Task: estimate the GGA-PBEsol result for the sodium lithium chloride Na$_3$LiCl$_4$ (P$\bar{4}$3m).
Answer: cell volume (8 atoms) 215.4 Å³ and volume per atom 26.92 Å³

Q: What does r²SCAN give for Na6OS2 (R-3)?
A: The volume of the unit cell (hexagonal axes, 27 atoms) is 561.6 Å³ and the volume per atom is 20.80 Å³.

Task: estimate the r2SCAN+rVV10 result for CH$_4$S$_6$ (R3).
Answer: volume of the conventional unit cell (hexagonal axes, 33 atoms) 592.7 Å³

Task: estimate the r²SCAN result for the radium zinc phosphide RaZn$_2$P$_2$ (P$\bar{3}$m1).
Answer: unit cell volume (5 atoms) 115.1 Å³ and volume per atom 23.02 Å³

Q: What does OFR2 give for Cd3BN3 (P4/mmm)?
A: The unit-cell volume is 93.71 Å³, the number of atoms in the cell is 7 and the volume per atom is 13.39 Å³.

Q: What does PBE+D3(BJ) give for As2Se3 (C2/m)?
A: The unit-cell volume is 458.1 Å³ and the number of atoms in the cell is 20.

Task: estimate the r²SCAN result for the strontium gallium oxide Sr$_5$Ga$_6$O$_{14}$ (P2$_1$/c).
Answer: cell volume V (Z = 2) 727.0 Å³ and volume per atom 14.54 Å³

Task: estimate the PET-OMat-S (machine-learned potential) result for InGaN2 (C2/m).
Answer: unit cell volume 91.33 Å³ and number of atoms in the cell 8

Task: estimate the r²SCAN result for W2MnB2 (P4/mbm).
Answer: cell volume 106.1 Å³ and number of atoms in the cell 10

Q: What does HSE06+D3 give for Sb$_8$Se$_9$S$_3$ (P$\bar{1}$)?
A: The unit cell volume is 1005 Å³, the number of atoms in the cell is 40 and the volume per atom is 25.12 Å³.

Task: estimate the r2SCAN+rVV10 result for the cesium aluminum telluride CsAlTe$_2$ (I4/mcm).
Answer: unit cell volume (16 atoms) 584.6 Å³

Task: estimate the SevenNet-0 (machine-learned potential) result for Zn4S3Te (Cm).
Answer: volume of the conventional unit cell 359.5 Å³, number of atoms in the cell 16 and volume per atom 22.47 Å³